DFT results

Compound, Symmetry, Theory, Result
BaNiAs, P6_3/mmc, PBE, conventional cell volume 145.6 Å³; number of atoms in the cell 6; volume per atom 24.26 Å³
UB6O12, R-3, r2SCAN, cell volume (hexagonal axes) 864.7 Å³; number of atoms in the cell 57
KCdUTe3, P2_1/m, r2SCAN+rVV10, unit-cell volume 437.3 Å³; number of atoms in the cell 12
CdSc3Ag2, P4/mmm, PET-MAD-S 1.6 (machine-learned potential), volume of the conventional unit cell (Z = 1) 123.7 Å³
C5H5ClIN, P21/m, PET-OMAD-S+D3(BJ) (machine-learned potential), unit cell volume 341.0 Å³; number of formula units Z 2; volume per atom 13.12 Å³
rock salt cobalt monoxide, -, r2SCAN+U, volume of the conventional unit cell (Z = 4) 77.36 Å³
Pd6ZnIn5, C2/m, r2SCAN, conventional cell volume (Z = 2) 405.3 Å³; volume per atom 16.89 Å³
Mg3ZnS4, P-43m, r2SCAN+rVV10, volume of the unit cell 173.6 Å³; number of formula units Z 1
Al4SiC4, P6_3mc, PBE, volume of the unit cell 205.6 Å³; number of atoms in the cell 18
Cs3RbAg4, Im-3m, r2SCAN+rVV10, volume of the conventional unit cell 636.2 Å³; number of formula units Z 2
NaGaSeTe, I2_12_12_1, SevenNet-0 (machine-learned potential), unit cell volume 492.2 Å³; number of atoms in the cell 16; volume per atom 30.76 Å³
Ca2AuIn, P4/mmm, r2SCAN, unit cell volume (4 atoms) 103.5 Å³; volume per atom 25.88 Å³
Sr4CdS5, I4/m, PET-MAD-S 1.6 (machine-learned potential), cell volume V 522.1 Å³; number of atoms in the cell 20; volume per atom 26.11 Å³
K3InBr4, I4/mmm, MACE-MPA-0 (machine-learned potential), volume of the conventional unit cell 607.1 Å³; number of formula units Z 2
A15 Zr3Au, Pm-3n, r2SCAN+D3(BJ), cell volume (Z = 2) 164.5 Å³
Ba2ZrPbO6, P4/mmm, SevenNet-l3i5 (machine-learned potential), conventional cell volume (10 atoms) 159.1 Å³
Ag4Bi2O5, Pnna, r2SCAN, unit-cell volume (44 atoms) 727.8 Å³
MnFe4Ni, Amm2, MEAM (force field), unit-cell volume (Z = 2) 141.4 Å³; volume per atom 11.78 Å³
HfVTi2N4, Cmmm, PBEsol, conventional cell volume 154.2 Å³; number of formula units Z 2
HfTa2C3, P-3m1, PBE, volume of the unit cell 69.82 Å³; number of formula units Z 1; volume per atom 11.64 Å³
Cd2SnSe2Te, I4/mmm, PET-OMat-S (machine-learned potential), unit-cell volume (12 atoms) 323.4 Å³
Pd5AuBi4, Immm, r2SCAN, unit cell volume 426.8 Å³; number of atoms in the cell 20
TlZn2(BO3)Br2, R3, r2SCAN, "volume of the unit cell (hexagonal axes, Z = 3) 629.9 Å³"
Li2InGaSSe3, P1, HSE06, volume of the conventional unit cell 191.1 Å³; number of formula units Z 1
cubic germanium monotelluride, -, PBEsol, cell volume (8 atoms) 205.6 Å³
Ba3CoSb2O9, P-3m1, r2SCAN+U, volume of the conventional unit cell 205.8 Å³; number of atoms in the cell 15
Li2TaNbO6, Amm2, SevenNet-0+D3(BJ) (machine-learned potential), unit cell volume 284.0 Å³; number of atoms in the cell 20
La2ZnO2, I4/mmm, r2SCAN, unit cell volume (Z = 2) 219.1 Å³; volume per atom 21.91 Å³
Cu3Ag2, P4/nmm, r2SCAN, unit-cell volume 138.0 Å³; number of formula units Z 2
HgZn2S3, P3m1, LDA, unit-cell volume (Z = 1) 122.5 Å³
BaCu2Al, R-3m, HSE06, "unit cell volume (hexagonal axes, 12 atoms) 282.8 Å³"
Ag8Ni, I4/mmm, EAM (force field), unit cell volume 297.9 Å³; number of atoms in the cell 18